Computed values

When Sr2CuSi3 (Fmmm, no. 69) is calculated with r2SCAN, the colour CIELAB (L*) is 68, the colour CIELAB (a*) is -1, the colour CIELAB (b*) is -5 and the colour CIELAB (C*) is 6.
We ran r2SCAN on RePtSe2Te2 (P-3m1) and found that its theoretical band gap is 0.0 eV.
When InTaO3 (Pm-3m) is calculated with r2SCAN, the net magnetic moment is 0.0 μB/atom.
We ran HISS on Na2Pd3Se4 (Fmmm, no. 69) and found that its mean electron effective mass is 0.37 m_e.
We ran HSE06 with spin–orbit coupling on valence-band holes in Zn3In2Te6 (R3, no. 146) and found that its Seebeck coefficient at 900 K (doping 1e+18 per cm³) is 618 μV/K, its Seebeck coefficient at 900 K (doping 1e+19 per cm³) is 421 μV/K, its Seebeck coefficient at 900 K (doping 1e+20 per cm³) is 229 μV/K and its Seebeck coefficient at 900 K (doping 1e+21 per cm³) is 77 μV/K.
As measured, InN (P63mc) has a formation enthalpy of -4.6 kcal/mol (wurtzite, 298 K). We ran r2SCAN+D3 on wurtzite indium(III) nitride (P6_3mc, no. 186) and found that its formation energy is -0.1 eV/atom.
When the (001) surface of Sr2FeO3Br (P4/nmm) (ending in Br over Sr, from the bulk band edges) is calculated with HSE06, the surface ionization energy is 7.2 eV.
We ran r2SCAN on Pb2OF2 (P4_2/nmc, no. 137) and found that its electronic permittivity is 3.93, its ionic permittivity is 16.8, its refractive index is 1.98, its birefringence is 0.046, its reflectance below the gap is 0.109 and its electronic polarisability is 11.4 Å³ per formula unit.